Calculated properties

## CoSnF4 (P-1)
r2SCAN+U results
energy offset ΔE to the next same-spin valence band: 0.03 eV

## Eu(OH)Br (C2/m)
DFT-r2SCAN results
energy offset ΔE to the next same-spin valence band: 0.00 eV

## K3Sb3Se8U (R-3m, no. 166)
r2SCAN+rVV10 results
energy offset ΔE to the next same-spin valence band: 0.00 eV

## CeCoPa2O8 (P2/m)
r2SCAN+U results
energy offset ΔE to the next same-spin valence band: 0.08 eV

## Ca2MnO6Ti (P21/c, no. 14)
r2SCAN+U results
energy offset ΔE to the next same-spin valence band: 0.00 eV

## CrO24P6Sb2Ti3 (P1, no. 1)
r2SCAN+U results
energy offset ΔE to the next same-spin valence band: 0.09 eV
energy separation between the spin-up and spin-down valence-band maxima: 0.06 eV

## TlSrMnBr5 (C2/c)
r2SCAN+U+rVV10 results
energy offset ΔE to the next same-spin valence band: 0.11 eV

## AgF6HgLi2 (P1, no. 1)
DFT-r2SCAN results
energy offset ΔE to the next same-spin valence band: 0.22 eV